formula; symmetry; method; result
TiVCN; R3m, #160; SevenNet-0 (machine-learned potential); volume of the conventional unit cell (hexagonal axes, 12 atoms) 112.9 Å³
wurtzite CdS; -; rVV10; "volume of the conventional unit cell 104.6 Å³; number of atoms in the cell 4"
MnRu2Sn; R-3m; r2SCAN; "cell volume V (hexagonal axes) 179.3 Å³; number of atoms in the cell 12"
HfLa2SrO6; R3, #146; HISS; "unit cell volume (hexagonal axes) 474.1 Å³; number of atoms in the cell 30; volume per atom 15.80 Å³"
AlMnEr; Imma, #74; r2SCAN; unit cell volume (Z = 4) 233.4 Å³
Cu2HgPbSe4; I-42m; optPBE-vdW; "volume of the unit cell 431.6 Å³; number of formula units Z 2"
Mg3P2; Pn-3m, #224; PBE+rVV10L; unit cell volume (10 atoms) 216.5 Å³
PaPbRb2Se4; P2/m, #10; r²SCAN+rVV10; "volume of the unit cell 258.5 Å³; number of atoms in the cell 8"
GaAl; R-3m, #166; PBEsol; "unit cell volume (hexagonal axes) 100.4 Å³; number of formula units Z 3"
Cd2ZnO3; Cc, #9; MACE-MPA-0+D3(BJ) (machine-learned potential); "cell volume V 358.0 Å³; number of formula units Z 4"
GePbCSn; P-4m2; r²SCAN+rVV10; "volume of the unit cell 183.5 Å³; number of atoms in the cell 8; volume per atom 22.94 Å³"
hcp Mg; P63/mmc; PBEsol; "unit cell volume 45.05 Å³; number of atoms in the cell 2; volume per atom 22.52 Å³"
rutile IrO2; -; PET-MAD-S 1.6 (machine-learned potential); unit-cell volume (6 atoms) 63.86 Å³
AuSb7Te; P3m1; r2SCAN; "unit cell volume 261.9 Å³; number of formula units Z 1"
TiHfSi; F-43m, #216; PBEsol; cell volume V (Z = 4) 240.7 Å³
Li2BrCl; Fd-3m; r2SCAN; cell volume V (64 atoms) 1179 Å³
Sc2CuSe; Cmcm; PBEsol; "volume of the conventional unit cell 296.1 Å³; number of atoms in the cell 16; volume per atom 18.51 Å³"
Al2PBr; R3m; PBE+D3(BJ); conventional cell volume (hexagonal axes, 12 atoms) 307.2 Å³
Sn7ZnO8; I4mm, #107; PBE+D3(BJ); cell volume V (Z = 2) 549.8 Å³
V2AgLi3K2O8; P-4, #81; PBEsol; unit cell volume (Z = 1) 206.6 Å³
HgAuTi4C2; P-6m2, #187; PET-OMAD-S (machine-learned potential); cell volume (Z = 1) 111.1 Å³
KCuSe; P63/mmc; r2SCAN; volume of the unit cell (6 atoms) 144.5 Å³
RuVP; Pnma, #62; r2SCAN; "unit cell volume 159.0 Å³; number of atoms in the cell 12"
Sc4C2OCl2; P6_3mc, #186; r2SCAN; "volume of the conventional unit cell 292.7 Å³; number of atoms in the cell 18"
Rh6TaSb; P4/mmm, #123; r2SCAN; cell volume (16 atoms) 236.3 Å³
Sc2MgGeO6; R3, #146; HSE06; "cell volume (hexagonal axes) 318.2 Å³; number of atoms in the cell 30"
SrNaSb; P-62m, #189; PBE; cell volume (Z = 3) 291.2 Å³
SnCaN2; R-3m, #166; HSE06; volume of the conventional unit cell (hexagonal axes, Z = 3) 155.3 Å³
Ir6TiHfSc4; C2/m, #12; HSEsol; "cell volume V (24 atoms) 384.7 Å³; volume per atom 16.03 Å³"
In3CuCo; P3m1, #156; PBE; conventional cell volume (5 atoms) 93.97 Å³
InGa4AlN6; P3m1; LDA; "volume of the conventional unit cell 140.3 Å³; number of formula units Z 1"
BiNbO4; P63; r2SCAN; volume of the unit cell (12 atoms) 221.6 Å³